- Bi2ZnPdO6 [#15]: HSE06 computed band gap 1.8 eV
- SnPtSe4 [C2/m], sheet, 2 layers: PBE+D3(BJ) energy of cleavage 0.4 J/m²